Computed values

With DFT-HSE06, we obtain for Ca$_3$Fe$_3$(AsO$_4$)$_4$ in P2$_1$/c a largest sphere-integrated Fe moment magnitude of 3.43 μ_B.
With DFT-HSE06, we obtain for La5Ti2O12 in C2/m a largest sphere-integrated O moment magnitude of 0.17 μ_B.
With DFT-HSE06, we obtain for Cr$_8$O$_{21}$ in P$\bar{1}$ a largest sphere-integrated Cr moment magnitude of 2.33 μ_B.
Calculations on CuNi$_9$O$_{10}$ in P$\bar{1}$ with DFT-HSE06 yield a largest sphere-integrated Ni moment magnitude of 1.68 μ_B and a largest sphere-integrated Cu moment magnitude of 0.73 μ_B.
With DFT-HSE06, we obtain for Ba$_3$CeNi$_2$O$_8$ in P$\bar{3}$m1 a largest sphere-integrated Ni moment magnitude of 1.91 μ_B and a largest sphere-integrated O moment magnitude of 0.35 μ_B.
Calculations on SbP$_4$O$_{12}$ in C2/c with DFT-HSE06 yield a largest sphere-integrated Sb moment magnitude of 0.21 μ_B.
With DFT-HSE06, we obtain for orthorhombic VO(SO$_4$)·5H$_2$O a largest sphere-integrated V moment magnitude of 0.72 μ_B and a largest sphere-integrated O moment magnitude of 0.12 μ_B.
With DFT-HSE06, we obtain for Rb$_2$(O$_2$)F$_2$ in P2$_1$/c a largest sphere-integrated O moment magnitude of 0.56 μ_B.